First-principles data

At the r²SCAN level, Ba3AsP2 (P-62m) shows a r2SCAN electron-phonon coupling constant λ at a doping of 0.1 electrons per atom of 0.76, a logarithmic average phonon frequency ω_log at a doping of 0.1 electrons per atom in r2SCAN of 11.8 meV, an anisotropic Tc at a doping of 0.1 electrons per atom (r2SCAN) of 11.9 K and a r2SCAN-calculated critical temperature for superconductivity at an electron doping level of 0.1 per atom of 5.5 K.